{"compound": "zinc-blende ZnSe", "space_group": "F-43m", "system": "vacancy of Zn next to interstitial H", "method": "HSE06", "Eb for EF at midgap (positive means attraction) [eV]": 1.88, "Eb for EF at the CBM (positive means attraction) [eV]": 0.48, "Eb for neutral defects (positive means attraction) [eV]": 3.11}
{"compound": "calcium difluoride", "space_group": "Fm-3m, No. 225", "system": "calcium divacancy", "method": "PBE0", "remark": "v_Ca–v_Ca(-4) may not be converged", "Eb for Va_Ca^-2 + Va_Ca^-2 -> (Va_Ca–Va_Ca)^-4 (positive means attraction) [eV]": -2.22}
{"compound": "Si2N2O", "space_group": "Cmc21", "system": "F on O's site next to a vacancy of Si", "method": "HSE06", "remark": "the host may rearrange around F_O–v_Si(+1); v_Si can rearrange into a lower defect", "Eb for F_O^+1 + Va_Si^0 -> (F_O–Va_Si)^+1 (positive means attraction) [eV]": 3.47}
{"compound": "monoclinic HfO2", "space_group": "P21/c", "system": "Sr on Hf's site next to W on Hf's site", "method": "r2SCAN", "remark": "the host may rearrange around Sr_Hf–W_Hf(+2); the host may rearrange around Sr_Hf(0)", "Eb for Sr_Hf^0 + W_Hf^+2 -> (Sr_Hf–W_Hf)^+2 (positive means attraction) [eV]": 0.39}